{"compound": "Ba4RhSbO8", "space_group": "Cmmm", "method": "r2SCAN meta-GGA", "static permittivity": 14.8}
{"compound": "rhombohedral KNpTe2", "space_group": "R-3m", "method": "r²SCAN+rVV10", "other spins edge below the valence band top [eV]": 1.11, "other spins edge above the conduction band bottom [eV]": 0.50}
{"compound": "orthorhombic GdNiAl2", "space_group": "Cmcm", "method": "r²SCAN, at 300 K with vibrations", "volume at 300 K with vibrations by r2SCAN [Å³ per atom]": 18.20}
{"compound": "HgZnSeS", "space_group": "R3m", "method": "HSE06, with r²SCAN's spin-orbit correction", "computed band gap in the cell [eV]": 1.20}
{"compound": "monoclinic Zr2SiO6", "space_group": "C2", "method": "r2SCAN meta-GGA", "computed band gap [eV]": 4.30}
{"compound": "SrCa2LaIn4", "space_group": "R-3m", "method": "r2SCAN meta-GGA", "width of hyperbolic range [eV]": 0.00, "mean interband ε2 from 800 to 2500 nm": 23}
{"compound": "tetragonal MgBeS2", "space_group": "I-42d", "system": "V_S", "method": "r²SCAN with HSE06 band edges", "unpaired electrons (charge +2)": 0.00, "unpaired electrons (charge +1)": 1, "unpaired electrons (charge 0)": 0.00}
{"compound": "monoclinic C9H7AgN2", "space_group": "P21", "method": "r²SCAN+rVV10", "mean electron mass [m_e]": 2.60}